1. Gd2CI [P6_3/mmc, No. 194]: r2SCAN ΔE_hull 0.0 meV atom⁻¹, E_coh 5.13 eV per atom, DOS(EF) 0.26 per eV per atom, bare Sommerfeld coefficient 2.44 mJ/(mol K²), crystallographic density Dx 7.98 g/cm3, heat of formation with spin-orbit effects included -0.897 eV per atom
2. SrPdGa2Ge [Imm2, No. 44]: r2SCAN ΔE_hull 31 meV atom⁻¹, E_coh 3.70 eV per atom, DOS(EF) 0.29 per eV per atom, bare Sommerfeld coefficient 3.45 mJ/(mol K²), crystallographic density Dx 6.73 g/cm3
3. Fe3CoMn2 [C2/m]: PBEsol+DMFT electronic heat capacity coefficient 49.068 mJ/(mol K²)
4. Cr6AlGaN2 [Fm-3m]: PBEsol+DMFT electronic heat capacity coefficient 47.07 mJ/(mol K²)
5. V3Mn3Ga2 [Pn-3m, No. 224], double counting: fixed, bands: r2scan, kelvin: 600: r2SCAN+DMFT at 600 K with a fixed double counting magnetic-ion contribution to the states at the poorer edge of the DMFT gap (0 if there is no gap or a wide band sets it) 0.00 %, electronic heat capacity coefficient by DMFT 54.4 mJ/(mol K²)
6. Hf4CN3 [Pm-3m, No. 221]: r2SCAN ΔE_hull 13 meV atom⁻¹, E_coh 7.66 eV per atom, DOS(EF) 0.26 per eV per atom, bare Sommerfeld coefficient 4.88 mJ/(mol K²), crystallographic density Dx 13.5 g/cm3, heat of formation with spin-orbit effects included -1.726 eV per atom
7. Ir2AlB2 [I4/mmm, No. 139]: r2SCAN ΔE_hull 57 meV atom⁻¹, E_coh 6.51 eV per atom, DOS(EF) 0.41 per eV per atom, bare Sommerfeld coefficient 4.80 mJ/(mol K²), crystallographic density Dx 12.74 g/cm3, heat of formation with spin-orbit effects included -0.445 eV per atom
8. NbMo2Si6 [C222, No. 21], biaxially strained by -2% in the (001) plane: PBEsol+DMFT electronic heat capacity coefficient 7.101 mJ/(mol K²)
9. Ta2V3Cu [P63/mmc]: r2SCAN ΔE_hull 58 meV atom⁻¹, E_coh 5.68 eV per atom, DOS(EF) 0.81 per eV per atom, bare Sommerfeld coefficient 11.46 mJ/(mol K²), crystallographic density Dx 11 g/cm3, heat of formation with spin-orbit effects included -0.047 eV per atom
10. Fe88B12 glass: r2SCAN (remark: a learned potential made the glass) vibrational entropy at 300 K 3.22 k_B per atom, phonon zero-point energy 43.7 meV atom⁻¹
11. TaMoIrPt [Pmmm, No. 47]: PBEsol+DMFT electronic heat capacity coefficient 5.268 mJ/(mol K²)
12. anti-Ruddlesden–Popper Ca4Bi2O: r2SCAN+rVV10 phonon entropy at 50 K 35.7 J/(mol K), phonon entropy at 100 K 96.6 J/(mol K), phonon entropy at 200 K 191.1 J/(mol K), phonon entropy at 298 K 254.8 J/(mol K), phonon entropy at 600 K 372.4 J/(mol K), phonon entropy at 1000 K 460.6 J/(mol K)
13. Cr5B3 [I4/mcm, No. 140], biaxially strained by -1.5% in the (001) plane: PBEsol+DMFT electronic heat capacity coefficient 17.648 mJ/(mol K²)
14. Zn-doped Cu9Al4 (Zn on 14/36 Cu sites): r2SCAN relative volume change upon formation from the pure elements -3.58 %, formation energy relative to the pure elements -0.1455 eV/atom, reaction energy for formation from competing phases 0.0385 eV/atom
15. CaPd2Ga3 [P6/mmm, No. 191]: PET-OMAD-S (machine-learned potential) min. optical phonon freq. at Γ (imag. as negative) 30.45 cm^-1, average linear thermal expansion coefficient at 300 K 15.08 ppm/°C, linear thermal expansion coefficient perpendicular to the c axis at 300 K 18.03 ppm/°C, linear thermal expansion coefficient parallel to the c axis at 300 K 9.174 ppm/°C, Grüneisen γ(300 K) 1.820, CP(T = 300 K) 147.54 J/(mol K)
16. double perovskite Sr2CoNbO6 [Fm-3m, No. 225]: r2SCAN+U, harmonic, at constant volume vibrational heat capacity Cv at 298 K from r2SCAN+U harmonic phonons 193 J/(mol K)
17. PdAgO2 [P2/m, No. 10], (0 0 1) surface, 8.4 Å thin film: PBEsol+DMFT electronic heat capacity coefficient 15.284 mJ/(mol K²)
18. HfZrPtCo [F-43m]: PBEsol+DMFT electronic heat capacity coefficient 16.356 mJ/(mol K²)
19. TaTiMoPd [P4mm, No. 99], shear strain of +3% between the [100] and [001] directions: PBEsol+DMFT electronic heat capacity coefficient 7.584 mJ/(mol K²)
20. Zr6MnSn2 [P-62m, No. 189]: r2SCAN ΔE_hull 22 meV atom⁻¹, E_coh 5.26 eV per atom, DOS(EF) 0.75 per eV per atom, bare Sommerfeld coefficient 15.93 mJ/(mol K²), crystallographic density Dx 7.02 g/cm3, heat of formation with spin-orbit effects included -0.384 eV per atom
21. Ni2RhSb6 [P-31m, No. 162]: r2SCAN ΔE_hull 54 meV atom⁻¹, E_coh 3.60 eV per atom, DOS(EF) 0.28 per eV per atom, bare Sommerfeld coefficient 6.03 mJ/(mol K²), crystallographic density Dx 8.15 g/cm3, heat of formation with spin-orbit effects included -0.261 eV per atom
22. La3Ag2In [P4/mmm]: r2SCAN ΔE_hull 17 meV atom⁻¹, E_coh 3.71 eV per atom, DOS(EF) 0.90 per eV per atom, bare Sommerfeld coefficient 12.72 mJ/(mol K²), crystallographic density Dx 7.17 g/cm3
23. Ac4O2S3F2 [P-3m1, No. 164]: r2SCAN isochoric heat capacity CV at T = 50 K 72 J/(mol K), isochoric heat capacity CV at T = 100 K 152 J/(mol K), isochoric heat capacity CV at T = 200 K 226 J/(mol K), isochoric heat capacity CV at T = 298 K 250 J/(mol K), isochoric heat capacity CV at T = 600 K 267 J/(mol K), isochoric heat capacity CV at T = 1000 K 272 J/(mol K)
24. CaFeIrGe2 [I-4m2, No. 119], +1.5% biaxial strain parallel to (100), zero out-of-plane strain: PBEsol+DMFT electronic heat capacity coefficient 28.125 mJ/(mol K²)